First-principles data

crystal & symmetry & theory & result \\
\hline
NbV2C & Cmcm & HSE & volume of the unit cell 186.4 Å³; number of atoms in the cell 16 \\
cubic rubidium hexafluorozirconate & Fm-3m, no. 225 & HSE & volume of the unit cell (36 atoms) 726.8 Å³; volume per atom 20.19 Å³ \\
monoclinic MgInF₅ & C2/c, no. 15 & r²SCAN & volume of the unit cell 399.0 Å³; number of formula units Z 4 \\
chalcopyrite copper indium sulfide & I-42d, no. 122 & PET-OMAD-S (machine-learned potential) & volume of the unit cell (16 atoms) 332.3 Å³ \\